Simulation summary

DFT-r2SCAN gives Pb3LaRhTi3O12 (R3) a volume of the conventional unit cell (hexagonal axes, 60 atoms) of 735.6 Å³. MACE-MPA-0 (machine-learned potential) gives In2SnGeTe4 (P2/m) a volume of the conventional unit cell (8 atoms) of 243.9 Å³. PET-OMat-S (machine-learned potential) gives Li2O (Pn-3m) a volume of the conventional unit cell (6 atoms) of 72.96 Å³. DFT-PBEsol gives TaMo$_8$ (I4/mmm) a volume of the conventional unit cell (18 atoms) of 279.7 Å³. rev-vdW-DF2 predicts that LiErS$_2$ (P-3m1) has a volume of the conventional unit cell (Z = 1) of 79.64 Å³. r2SCAN+rVV10 predicts that LiYbAs (P-62m) has a volume of the conventional unit cell (Z = 3) of 178.0 Å³ and a volume per atom of 19.78 Å³. DFT-PBEsol gives In$_3$AlP$_4$ (Pmm2) a volume of the conventional unit cell (8 atoms) of 192.1 Å³. r2SCAN+D3(BJ) predicts that Sn$_2$Ta$_2$SSe$_7$ (P3m1) has a volume of the conventional unit cell of 286.0 Å³, a number of formula units Z of 1 and a volume per atom of 23.83 Å³. DFT-PBE gives In2GaP3 (I-4m2) a volume of the conventional unit cell of 296.0 Å³ and a number of atoms in the cell of 12. DFT-PBE predicts that manganese(III) fluoride (MnF$_3$) (Fd-3m) has a volume of the conventional unit cell of 1132 Å³, a number of formula units Z of 16 and a volume per atom of 17.68 Å³. revTPSS gives lead metatantalate (PbTa$_2$O$_6$) (P4/mmm) a volume of the conventional unit cell of 125.8 Å³, a number of formula units Z of 1 and a volume per atom of 13.97 Å³. DFT-r2SCAN predicts that Al$_3$B (R-3m) has a volume of the conventional unit cell (hexagonal axes) of 323.5 Å³ and a number of formula units Z of 6. DFT-PBEsol predicts that lithium metagermanate (Li$_2$GeO$_3$) (Cmc2$_1$) has a volume of the conventional unit cell of 254.9 Å³ and a number of formula units Z of 4. DFT-r2SCAN predicts that rock-salt InSe (Fm-3m) has a volume of the conventional unit cell of 201.3 Å³, a number of atoms in the cell of 8 and a volume per atom of 25.16 Å³. DFT-PBEsol gives Mg$_3$La$_2$O$_6$ (R3m) a volume of the conventional unit cell (hexagonal axes, Z = 3) of 498.4 Å³. vdW-DF-C09 predicts that C$_6$H$_9$BF$_3$NO (P2$_1$/c) has a volume of the conventional unit cell (84 atoms) of 705.0 Å³. DFT-PBEsol predicts that PtNi$_3$Ge$_4$ (Pm) has a volume of the conventional unit cell (8 atoms) of 111.5 Å³. DFT-HSE06 gives TiNb$_2$Al$_2$ (P4/mbm) a volume of the conventional unit cell of 168.2 Å³, a number of atoms in the cell of 10 and a volume per atom of 16.82 Å³. DFT-PBEsol predicts that Ga$_3$PO$_7$ (R3m) has a volume of the conventional unit cell (hexagonal axes, 33 atoms) of 366.6 Å³ and a volume per atom of 11.11 Å³. DFT-r2SCAN predicts that Tl$_3$(HSeO$_4$)(SeO$_4$) (Cm) has a volume of the conventional unit cell of 471.0 Å³ and a number of atoms in the cell of 28. PBE+D3(BJ) gives NaGe$_2$ (P-3m1) a volume of the conventional unit cell (3 atoms) of 68.89 Å³. rev-vdW-DF2 gives CsRbBiTlCl$_6$ (F-43m) a volume of the conventional unit cell (Z = 4) of 1494 Å³. DFT-r2SCAN predicts that Na$_2$(NO$_2$)(NO$_3$) (P1) has a volume of the conventional unit cell of 119.2 Å³, a number of atoms in the cell of 9 and a volume per atom of 13.25 Å³. MS-PBEl predicts that Hf$_4$N (Cmmm) has a volume of the conventional unit cell of 183.4 Å³ and a number of atoms in the cell of 10.